Formula	Theory	Result
Im-3m Nb(110) on Ia-3 Gd2O3(110)	r2SCAN+rVV10	shortest interatomic distance across the interface 2.02 Å; interfacial dipole shift 3.11 eV
silica(100) (P41212) grown on gallium phosphide (110)	r2SCAN+rVV10	shortest interatomic distance across the interface 1.66 Å
MgAg(111) grown on tungsten disulfide (0001)	r2SCAN+rVV10	shortest interatomic distance across the interface 2.48 Å; interfacial dipole shift -0.89 eV
Fm-3m Cu(100) on Pnnm FeP2(101)	r2SCAN+rVV10	shortest interatomic distance across the interface 2.27 Å; interfacial dipole shift -0.44 eV